{"compound": "LaBiFe2O6", "space_group": "R3", "method": "r²SCAN", "volume of the unit cell (hexagonal axes, Z = 3) [Å³]": 372.6}
{"compound": "tetragonal Sc2PdCu2", "space_group": "P4/mbm, No. 127", "method": "r²SCAN", "volume of the unit cell (Z = 2) [Å³]": 165.3, "volume per atom [Å³]": 16.53}
{"compound": "InNbO4", "space_group": "F-43m", "method": "GGA-PBEsol", "volume of the unit cell (24 atoms) [Å³]": 704.2}
{"compound": "GaAlP2", "space_group": "P3m1", "method": "r2SCANh", "volume of the unit cell [Å³]": 81.52, "number of formula units Z": 1, "volume per atom [Å³]": 20.38}
{"compound": "hexagonal ScAuGe", "space_group": "P63mc, No. 186", "method": "r²SCAN", "volume of the unit cell [Å³]": 112.0, "number of formula units Z": 2}
{"compound": "PbSiGeC", "space_group": "R3m", "method": "WC", "volume of the unit cell (hexagonal axes, 12 atoms) [Å³]": 242.2, "volume per atom [Å³]": 20.18}
{"compound": "MgZr2C", "space_group": "R-3m", "method": "r²SCAN", "volume of the unit cell (hexagonal axes) [Å³]": 226.3, "number of atoms in the cell": 12}
{"compound": "Sr4MgIn3", "space_group": "R-3m", "method": "HSE12s+SOC", "volume of the unit cell (hexagonal axes) [Å³]": 826.4, "number of atoms in the cell": 24}